First-principles data

[PBEsol+DMFT] MnFe4Co4Ni (space group P4mm, #99), -1.5% [110] uniaxial strain: electronic heat capacity coefficient γ = 124.9 mJ/(mol K²)
[PBEsol+DMFT] Fe3GaAl2 (space group P4/mmm, #123): electronic heat capacity coefficient γ = 36.654 mJ/(mol K²)
[PBEsol+DMFT] titanium monoboride (TiB) (space group Cmcm, #63): electronic heat capacity coefficient γ = 2.698 mJ/(mol K²) [measured: TiB (Pnma): Sommerfeld coefficient = 2.96 mJ/(mol K²)]
[PBEsol+DMFT] CrRh6Pt (space group P4/mmm, #123): electronic heat capacity coefficient γ = 31.952 mJ/(mol K²)
[PBEsol+DMFT] WRh (space group Amm2, #38): electronic heat capacity coefficient γ = 5.090 mJ/(mol K²)
[PBEsol+DMFT] Co7Pd (space group P-6m2), -0.5% biaxial strain in the (10-10) plane: electronic heat capacity coefficient γ = 132.32 mJ/(mol K²)
[PBEsol+DMFT] (11-20)-oriented Co2PdNi surface (space group P-6m2, #187), film thickness 5.1 Å: electronic heat capacity coefficient γ = 171.72 mJ/(mol K²)
[PBEsol+DMFT] V3Al (space group P4/mmm, #123): electronic heat capacity coefficient γ = 8.508 mJ/(mol K²)
[PBEsol+DMFT] WRu3 (space group Pm-3m, #221): electronic heat capacity coefficient γ = 10.668 mJ/(mol K²)
[PBEsol+DMFT] MgV3Fe8 (space group R3m): electronic heat capacity coefficient γ = 140.2 mJ/(mol K²)
[PBEsol+DMFT] Ni8SiGe7 (space group R3, #146): electronic heat capacity coefficient γ = 7.46 mJ/(mol K²)
[PBEsol+DMFT] HfMn2Co2Zn (space group Imm2, #44), superlattice period 1 + 1 (remark: not the ground state): electronic heat capacity coefficient γ = 63.30 mJ/(mol K²)
[PBEsol+DMFT] Ti2Ag3Al3 (space group Pmmm, #47): electronic heat capacity coefficient γ = 18.040 mJ/(mol K²)
[PBEsol+DMFT] TiPtNi2 (space group Cmcm, #63): electronic heat capacity coefficient γ = 3.284 mJ/(mol K²)
[PBEsol+DMFT] ZrSc2Ir6Co3 (space group C2/m, #12): electronic heat capacity coefficient γ = 66.80 mJ/(mol K²)
[PBEsol+DMFT] Ti2Fe3Al (space group P4/mmm, #123): electronic heat capacity coefficient γ = 19.026 mJ/(mol K²)
[PBEsol+DMFT] HfMn2P2, (100) surface slab, film thickness ~8 Å, plane indexed on the ordered lattice: electronic heat capacity coefficient γ = 43.185 mJ/(mol K²)
[PBEsol+DMFT] CuMoSe4 (space group P-1, #2): electronic heat capacity coefficient γ = 6.714 mJ/(mol K²)
[PBEsol+DMFT] VWMoSe6 (space group P3m1, #156), same cell size and shape as NbWMoSe6: electronic heat capacity coefficient γ = 15.507 mJ/(mol K²)
[PBEsol+DMFT] V5Se4 (space group I4/m, #87), at 8 gigapascals: electronic heat capacity coefficient γ = 20.214 mJ/(mol K²)
[PBEsol+DMFT] Ti6ZnBi2 (space group P-62m, #189): electronic heat capacity coefficient γ = 20.610 mJ/(mol K²)
[PBEsol+DMFT] Co5CuAl6 (space group Cmmm, #65): electronic heat capacity coefficient γ = 26.65 mJ/(mol K²)
[PBEsol+DMFT] Ir2Rh (space group I4/mmm, #139): electronic heat capacity coefficient γ = 7.428 mJ/(mol K²)
[PBEsol+DMFT] rock-salt TiN (space group Fm-3m): electronic heat capacity coefficient γ = 2.312 mJ/(mol K²) [measured: Sommerfeld coefficient = 2.5 mJ/(mol K²) (low-temperature specific heat)]